{"compound": "SrLa2Se2F4", "space_group": "I4/mmm, no. 139", "method": "OFR2", "cell volume V [Å³]": 334.9, "number of formula units Z": 2}
{"compound": "SiC2N4", "space_group": "Pn-3m", "method": "DFT (r2SCAN)", "unit cell volume (Z = 2) [Å³]": 293.1}